DFT results

According to r²SCAN, ZnNpF<sub>6</sub>·3H<sub>2</sub>O (C2/c, monoclinic) has an energy above hull of 0.0 meV/atom, a cohesive energy of 4.18 eV/atom, a density of 4.72 g/cm³ and a formation energy with spin-orbit coupling of -2.201 eV/atom. According to r²SCAN, Dy3CoAlS7 (P63) (remark: 4f levels left out) has an energy above hull of 27 meV/atom, a density of 5.44 g/cm³ and a net moment without 4f moments of 0.00 μB per formula unit. At the r²SCAN level, NpAg<sub>2</sub>Sr<sub>2</sub>S<sub>5</sub> (C2/m, monoclinic) shows an energy above hull of 0.0 meV/atom, a cohesive energy of 4.46 eV/atom, a density of 5.52 g/cm³ and a formation energy with spin-orbit coupling of -1.605 eV/atom. At the r2SCAN+U level, MnNi<sub>3</sub>Y<sub>4</sub>O<sub>12</sub> (P-1, triclinic) shows an energy above hull of 0.0 meV/atom and a density of 6.03 g/cm³.